Computed values

With PBE, we obtain for Pr2Co14Al3 (R-3m, #166) a conventional cell volume (hexagonal axes) of 764.9 Å³, a number of formula units Z of 3 and a volume per atom of 13.42 Å³.
With r2SCAN, we obtain for NaCaYWO6 (P2_1, #4) a conventional cell volume (20 atoms) of 254.4 Å³ and a volume per atom of 12.72 Å³.
Calculations on Hf4GaGeC2 (P-6m2, #187) with PBEsol yield a conventional cell volume (Z = 1) of 125.7 Å³.
With PBEsol, we obtain for TaIrCoZn (F-43m, #216) a conventional cell volume (Z = 4) of 220.9 Å³.
With optB88-vdW, we obtain for CaIn2Ge2 (P-3m1, #164) a conventional cell volume of 127.3 Å³ and a number of formula units Z of 1.
Calculations on Rh2HfSi (Cmcm, #63) with r2SCAN yield a conventional cell volume of 241.9 Å³, a number of atoms in the cell of 16 and a volume per atom of 15.12 Å³.
Calculations on AlB2-type tungsten diboride (P6/mmm, #191) with r2SCAN yield a conventional cell volume (Z = 1) of 26.23 Å³.
Calculations on K2InF5 (P4/mmm, #123) with r2SCAN yield a conventional cell volume of 155.3 Å³ and a number of formula units Z of 1.
With rSCAN, we obtain for PtAlO4 (Cmmm, #65) a conventional cell volume of 118.7 Å³, a number of formula units Z of 2 and a volume per atom of 9.890 Å³.
With PBE, we obtain for MgZnGe (P4/nmm, #129) a conventional cell volume of 111.5 Å³, a number of atoms in the cell of 6 and a volume per atom of 18.59 Å³.
With PBE, we obtain for LiGd2SbO6 (P2_1/c, #14) a conventional cell volume (Z = 2) of 250.2 Å³.
Calculations on Cd4ZnO5 (Cmc2_1, #36) with HSE06 yield a conventional cell volume of 610.8 Å³ and a number of formula units Z of 4.
Calculations on SnSi5C2 (Pmm2, #25) with PBEsol yield a conventional cell volume of 115.7 Å³ and a number of formula units Z of 1.
With r2SCAN+rVV10, we obtain for Ir3Co4 (R-3m) a conventional cell volume (hexagonal axes, 21 atoms) of 262.2 Å³ and a volume per atom of 12.49 Å³.
With r2SCAN+rVV10, we obtain for Cs3YF6 (Ia-3, #206) a conventional cell volume of 2008 Å³ and a number of atoms in the cell of 80.
Calculations on CaPdO3 (P6_3/mmc, #194) with BEEF-vdW yield a conventional cell volume of 132.9 Å³ and a number of formula units Z of 2.
With PBEsol, we obtain for Hf2CrRh (P4/mmm) a conventional cell volume (4 atoms) of 65.40 Å³.
With PBE, we obtain for paramelaconite (Cu4O3) a conventional cell volume of 346.6 Å³ and a number of atoms in the cell of 28.
With MACE-MPA-0 (machine-learned potential), we obtain for NbCo2Ga (Fm-3m) a conventional cell volume of 209.2 Å³, a number of formula units Z of 4 and a volume per atom of 13.08 Å³.
With optB86b-vdW, we obtain for AlTi4N3 (P6_3/mmc, #194) a conventional cell volume (Z = 2) of 179.4 Å³ and a volume per atom of 11.21 Å³.
With SevenNet-l3i5 (machine-learned potential), we obtain for K2RhF6 (P-3m1) a conventional cell volume (9 atoms) of 142.2 Å³.
Calculations on Ta2SiC (P63/mmc) with MACE-MPA-0 (machine-learned potential) yield a conventional cell volume of 109.4 Å³, a number of atoms in the cell of 8 and a volume per atom of 13.67 Å³.
Calculations on PdSnTe (Pbca, #61) with r2SCAN yield a conventional cell volume of 575.5 Å³ and a number of formula units Z of 8.
Calculations on Co2HfSi (Fm-3m) with PBE yield a conventional cell volume of 211.7 Å³ and a number of formula units Z of 4.
With PBE, we obtain for HfZrCr3N5 (Imm2) a conventional cell volume (20 atoms) of 205.4 Å³.
With MACE-MPA-0+D3(BJ) (machine-learned potential), we obtain for In3GaAlSb5 (Imm2, #44) a conventional cell volume of 644.4 Å³ and a number of formula units Z of 2.
With SCAN, we obtain for MgTiN2 (R-3m, #166) a conventional cell volume (hexagonal axes) of 116.6 Å³ and a number of atoms in the cell of 12.
With PET-MAD-S 1.6 (machine-learned potential), we obtain for TiNb2Mo3 (Cmm2, #35) a conventional cell volume (Z = 2) of 200.3 Å³.
Calculations on LiRuO3 (C2/m, #12) with r2SCAN yield a conventional cell volume (20 atoms) of 220.4 Å³.
Calculations on C40 NbSi2 (P6222) with optB86b-vdW yield a conventional cell volume (Z = 3) of 132.1 Å³ and a volume per atom of 14.68 Å³.
Calculations on SrScS2 (R-3m, #166) with HSE12s yield a conventional cell volume (hexagonal axes, Z = 3) of 257.5 Å³ and a volume per atom of 21.46 Å³.
Calculations on BaSr2Tl3S3Cl3 (Cm, #8) with optPBE-vdW yield a conventional cell volume (24 atoms) of 787.5 Å³.